DFT results

- SrPt2GaAl [I-4m2]: DFT (r2SCAN) unit-cell volume (Z = 2) 199.1 Å³
- HfNi2Si2 [I4/mmm]: DFT (r2SCAN) unit cell volume 133.4 Å³, number of atoms in the cell 10
- S [R-3m]: HSE06+D3(BJ) cell volume V (hexagonal axes, 6 atoms) 119.7 Å³, volume per atom 19.94 Å³
- CuAuI2 [Cmme]: r2SCAN+rVV10 conventional cell volume 463.7 Å³, number of formula units Z 4
- Cs2HfF6 [Fm-3m]: HSEsol volume of the unit cell 778.3 Å³, number of atoms in the cell 36
- B1 HfC: SCAN unit cell volume 98.15 Å³, number of atoms in the cell 8
- 4H-Cu [P63/mmc]: DFT (PBE) cell volume V (4 atoms) 48.32 Å³, volume per atom 12.08 Å³
- LiYPo2 [R-3m]: r2SCANh unit-cell volume (hexagonal axes, Z = 3) 370.2 Å³, volume per atom 30.85 Å³
- ZnCr4N5 [I4/m]: DFT (r2SCAN) unit cell volume (Z = 2) 180.4 Å³
- ScCoPdIn [F-43m]: hybrid DFT (HSE06) cell volume V 271.1 Å³, number of atoms in the cell 16
- GaAsO4 [I4_1md]: DFT (r2SCAN) conventional cell volume (Z = 4) 229.0 Å³, volume per atom 9.540 Å³
- YRhAg [P6_3/mmc]: DFT (r2SCAN) conventional cell volume (6 atoms) 115.9 Å³
- V2Ni10AsP [I4/mmm]: DFT (r2SCAN) cell volume 326.4 Å³, number of atoms in the cell 28, volume per atom 11.66 Å³
- VNiIrPt [Pmmm]: MACE-MPA-0 (machine-learned potential) volume of the unit cell (4 atoms) 54.14 Å³
- Sc2MgTiB4N2 [R3m]: DFT (r2SCAN) cell volume (hexagonal axes, Z = 3) 299.7 Å³, volume per atom 9.990 Å³
- Ga3Al2N3Bi2 [R3m]: DFT (PBEsol) cell volume (hexagonal axes, Z = 3) 516.8 Å³, volume per atom 17.23 Å³
- YPt2Ga2 [I4/mmm]: DFT (r2SCAN) unit cell volume (10 atoms) 185.8 Å³
- SrMgZnGe2 [I-4m2]: DFT (r2SCAN) unit-cell volume (Z = 2) 216.8 Å³
- Mg3Al2S6 [R3]: PET-OMAD-S (machine-learned potential) unit cell volume (hexagonal axes, Z = 3) 749.4 Å³
- Re6Se7I4 [R3c]: r2SCAN+rVV10 cell volume V (hexagonal axes) 2923 Å³, number of formula units Z 6, volume per atom 28.66 Å³
- LaGeSe3 [P2_1/c]: r2SCAN+rVV10 cell volume V 531.2 Å³, number of atoms in the cell 20
- BiSbTeSe2 [R3m]: r2SCAN+rVV10 volume of the conventional unit cell (hexagonal axes, 15 atoms) 449.7 Å³
- fergusonite YNbO4 [C2/c]: DFT (PBEsol) unit cell volume 289.6 Å³, number of atoms in the cell 24
- MgCd3Se2Te2 [Cmmm]: DFT (LDA) cell volume 376.7 Å³, number of formula units Z 2
- Al2Se3 [Cc]: r2SCAN+rVV10 unit-cell volume (Z = 4) 496.0 Å³
- BeZnMg6S8 [Amm2]: hybrid DFT (HSE06) unit-cell volume 675.1 Å³, number of formula units Z 2
- W2CoAl3 [R-3m]: DFT (r2SCAN) volume of the conventional unit cell (hexagonal axes, Z = 3) 243.6 Å³, volume per atom 13.53 Å³
- quaternary Heusler MnFeCoSi: DFT (r2SCAN) conventional cell volume 172.2 Å³, number of atoms in the cell 16, volume per atom 10.76 Å³
- Li2O [Fm-3m]: DFT (PBEsol) volume of the conventional unit cell (Z = 4) 96.42 Å³
- AlBNAs [P-6m2]: PET-MAD-S 1.6+D3(BJ) (machine-learned potential) cell volume V (4 atoms) 63.55 Å³
- LiAlSe2 [I-42d]: DFT (PBEsol) unit cell volume 366.2 Å³, number of formula units Z 4
- Pb2ZrTiO6 [P4/mmm]: DFT (PBE) volume of the conventional unit cell (10 atoms) 135.2 Å³